Formula, Space group, Theory, Result
monoclinic Rb2PbSe2, No. 14, "a learned potential, harmonic, at constant volume, without any electrons' part, on a structure that the potential relaxed and DFT didn't", "constant-volume heat capacity CV at 298 K (MLIP, harmonic approximation) 122.5 J/(mol K)"
orthorhombic Nb2AuC, No. 63, PBEsol+DMFT, linear specific heat coefficient γ 5.652 mJ/(mol K²)
orthorhombic Bi2TiO5, No. 36, r²SCAN, molar heat capacity at constant volume at 50 K 44.0 J/(mol K); molar heat capacity at constant volume at 100 K 85.6 J/(mol K); molar heat capacity at constant volume at 200 K 135.2 J/(mol K); molar heat capacity at constant volume at 298 K 160.8 J/(mol K); molar heat capacity at constant volume at 600 K 187.2 J/(mol K); molar heat capacity at constant volume at 1000 K 195.2 J/(mol K)
Ta5Mn4Ni, P4/mmm, PBEsol+DMFT, linear specific heat coefficient γ 17.01 mJ/(mol K²)